Computed values

When Cs2Np2(PO4)F7 (P2_1/c) is calculated with r2SCAN+U, the field gradient Vzz (P) is 0.66 ×10²¹ V/m² and the field gradient's asymmetry (P) is 0.63. We ran DFT (r2SCAN) on Ba2Zn2As2O (C2/m) and found that its field gradient Vzz (O) is 7.27 ×10²¹ V/m², its field gradient's asymmetry (O) is 0.01, its quadrupole coupling size (O) is 4.50 MHz and its highest NQR line (O) is 1.35 MHz. When Nb2Mn3Ga (C2) is calculated with DFT (r2SCAN), the field gradient Vzz (Nb) is 2.81 ×10²¹ V/m², the field gradient's asymmetry (Nb) is 0.86, the quadrupole coupling size (Nb) is 21.7 MHz, the highest NQR line (Nb) is 3.39 MHz, the field gradient Vzz (Ga) is -2.69 ×10²¹ V/m² and the field gradient's asymmetry (Ga) is 0.15. When VMn11Ga2Al2 (R-3m) is calculated with DFT (r2SCAN), the field gradient Vzz (V) is -0.34 ×10²¹ V/m², the field gradient's asymmetry (V) is 0.00, the quadrupole coupling size (V) is 0.423 MHz, the highest NQR line (V) is 0.091 MHz, the field gradient Vzz (Ga) is -0.23 ×10²¹ V/m² and the field gradient's asymmetry (Ga) is 0.00.